Sr3Mg2 intermetallic (P4/mbm), Sr-site K (K(Sr)) (14-fold site), 1 of 24 replaced by DFT (PBEsol) => DOS within ~0.4 eV of EF 1.085 states/eV per atom
Tl2RbSF (P21/m) by r2SCAN+rVV10 => hole DOS mass mdh 2.2 mₑ, effective density of states in the valence band at room temperature 8.5e+19 cm⁻³, VB1–VB2 splitting 0.12 eV
C2H10F7N2Ta (C2/c) by r2SCAN+rVV10 => elastic constant C46 2.0 GPa
AuPd4 intermetallic (I4/mmm) by PET-MAD-S 1.6 (machine-learned potential) => elastic constant C44 59.84 GPa, Poisson's ratio (Voigt–Reuss–Hill average) 0.386, polycrystalline longitudinal elastic wave velocity vl 4.000 km s⁻¹, polycrystalline transverse sound velocity 1.724 km s⁻¹, Debye temperature (elastic) 232.7 K
cubic PdSb2 (110) grown on triclinic Te3SeO8 (001) by r2SCAN+rVV10 => d_min (film–substrate) 2.64 Å, potential step due to the interface dipole 0.471 eV
K4RuN6O12 (R-3), neutral Ru interstitial, 46-atom cell, from the pure elements by hybrid DFT (HSE06) (remark: doubtful: it includes the strain energy of another functional's geometry) => formation energy E_f 2.49 eV
stibnite Sb2S3 (Pnma), at 300 K by r2SCAN+rVV10 => wavenumber below which vibrational modes carry 50% of the heat current 33 1/cm, wavenumber below which vibrational modes carry 90% of the heat current 112 1/cm
ScRh2Sn intermetallic (P4/mmm), 119Sn Mössbauer spectroscopy by DFT (r2SCAN) => isomer shift (IS) at the Sn site relative to CaSnO3 or SnO2 1.44 mm/s, nuclear quadrupole splitting of Sn -0.58 mm/s, EFG Vzz (Sn) 7.00 ×10²¹ V/m², ηQ(Sn) 0.00